DFT results

compound  space group  method  result
monoclinic HgSb2Se2Cl2  C2/m, #12  DFT-r2SCAN  unit cell volume (14 atoms) 413.0 Å³
monoclinic TlCuO  C2/c, #15  r2SCAN+U  unit cell volume (48 atoms) 937.0 Å³